InZn<sub>2</sub> (C2/m) | vdW-DF-cx | unit cell volume: 109.2 Å³ | number of formula units Z: 2 | volume per atom: 18.20 Å³
rhombohedral Lu<sub>6</sub>UO<sub>12</sub> | PBEsol+U | unit cell volume (hexagonal axes, Z = 3): 751.5 Å³
Mg<sub>3</sub>HfAu<sub>4</sub> (P4/mmm) | r²SCAN | unit cell volume: 143.7 Å³ | number of formula units Z: 1
InPb (P6<sub>3</sub>/mmc) | r²SCAN | unit cell volume (Z = 2): 116.3 Å³
TeSe<sub>5</sub> (C2) | r2SCAN+rVV10 | unit cell volume (Z = 2): 334.9 Å³
ZnGa<sub>2</sub>GeN<sub>4</sub> (Pm) | PET-MAD-S 1.6 (machine-learned potential) | unit cell volume (8 atoms): 91.22 Å³
IrRu (P4/mmm) | PET-OMat-S (machine-learned potential) | unit cell volume: 28.25 Å³ | number of atoms in the cell: 2
Co<sub>2</sub>C (Pbcn) | r²SCAN | unit cell volume (12 atoms): 106.3 Å³ | volume per atom: 8.854 Å³
Ca2ZrSnS6 (P21/c) | PBEsol | unit cell volume (20 atoms): 432.9 Å³ | volume per atom: 21.65 Å³
Ba<sub>3</sub>Sr<sub>4</sub>O<sub>7</sub> (Immm) | r2SCAN+D4 | unit cell volume (28 atoms): 527.8 Å³
KLi<sub>2</sub>Sr<sub>4</sub>Si<sub>2</sub>Cl<sub>3</sub> (R-3m) | HSEsol | unit cell volume (hexagonal axes): 980.6 Å³ | number of atoms in the cell: 36
C<sub>2</sub>GeSi<sub>5</sub> (P3m1) | LDA | unit cell volume: 117.1 Å³ | number of formula units Z: 1 | volume per atom: 14.64 Å³
Cs4Zn2SnSi (Amm2) | PBEsol | unit cell volume: 620.9 Å³ | number of atoms in the cell: 16
Cs2Pt3S4 (Fmmm) | PBE | unit cell volume: 1034 Å³ | number of atoms in the cell: 36 | volume per atom: 28.72 Å³
Heusler ScCo<sub>2</sub>Sn | r²SCAN | unit cell volume: 236.7 Å³ | number of atoms in the cell: 16
Co<sub>4</sub>CuSe<sub>8</sub> (F-43m) | PET-OMat-S (machine-learned potential) | unit cell volume (Z = 4): 986.8 Å³
Cs4KAu5 (P4/mmm) | PET-MAD-S 1.6+D3(BJ) (machine-learned potential) | unit cell volume: 349.9 Å³ | number of formula units Z: 1 | volume per atom: 34.98 Å³
Cu<sub>2</sub>RhIrRe<sub>2</sub>S<sub>8</sub> (I-4) | HSE06 | unit cell volume (112 atoms): 1864 Å³ | volume per atom: 16.64 Å³
LiSrPrTeO<sub>6</sub> (Cm) | r²SCAN | unit cell volume (Z = 2): 247.0 Å³
Sn2Te3 (R-3m) | r2SCAN+rVV10 | unit cell volume (hexagonal axes, 15 atoms): 475.2 Å³ | volume per atom: 31.68 Å³
Ta<sub>2</sub>Zr (C2/m) | PBEsol | unit cell volume (Z = 2): 114.9 Å³
LiB<sub>3</sub> (P4/mbm) | r²SCAN | unit cell volume: 147.2 Å³ | number of atoms in the cell: 16
HgSn2ZnTe4 (C2/m) | HSE06 | unit cell volume: 457.9 Å³ | number of formula units Z: 2
Pd<sub>21</sub>Ge<sub>8</sub> (I4<sub>1</sub>/a) | r²SCAN | unit cell volume: 1739 Å³ | number of formula units Z: 4
ScRu<sub>2</sub>C<sub>2</sub> (P-3m1) | r²SCAN | unit cell volume (Z = 1): 59.75 Å³ | volume per atom: 11.95 Å³
BaSrTe<sub>2</sub> (R-3m) | PBEsol | unit cell volume (hexagonal axes): 466.3 Å³ | number of atoms in the cell: 12 | volume per atom: 38.86 Å³
C15 SrPd<sub>2</sub> | r²SCAN | unit cell volume (24 atoms): 487.1 Å³ | volume per atom: 20.30 Å³
Hf<sub>2</sub>Pt<sub>2</sub>SnGe (Pmn2<sub>1</sub>) | r2SCAN+rVV10 | unit cell volume: 215.5 Å³ | number of atoms in the cell: 12
zincblende BP (F-43m) | PBE | unit cell volume (8 atoms): 93.97 Å³
CsMnCrF<sub>6</sub> (Imma) | PBE | unit cell volume: 606.6 Å³ | number of formula units Z: 4 | volume per atom: 16.85 Å³
La3Pd4Ga2 (C2/m) | r²SCAN | unit cell volume: 400.3 Å³ | number of atoms in the cell: 18
Ca<sub>7</sub>Y<sub>5</sub>Os<sub>4</sub>O<sub>24</sub> (P1) | r2SCANh | unit cell volume: 509.6 Å³ | number of formula units Z: 1 | volume per atom: 12.74 Å³